Calculated properties

Mo3Al2N in No. 213, (110) slab
functional: r²SCAN
work function: 4.4 eV

Sc2SbTe in No. 194, (10-12) slab
functional: r²SCAN
work function: 3.0 eV

EuPdGa3 in No. 63, (001) slab, top layer 2 Ga, then EuPdGa
functional: r²SCAN
work function: 4.2 eV

TiTaMoGa in No. 99, (101) slab, top layer a half layer of Mo, then Ta
functional: r²SCAN
work function: 3.9 eV

Pt2In3, (0001) film, ca. 11 Å thick, outermost indium exchanged for gallium
functional: r²SCAN
remark: doubtful
work function: 4.9 eV

Y3Ga9Al2 in No. 71, (011) slab, top layer Ga, then Y
functional: r²SCAN
work function: 4.1 eV

InMo3O6 in No. 182, (0001) slab
functional: r²SCAN
work function: 2.9 eV

cupric oxide (CuO) in No. 131, (201) slab, top layer Cu, then O
functional: r²SCAN
work function: 5.4 eV
measured: CuO (C2/c): work function = 5.34 eV (photoemission)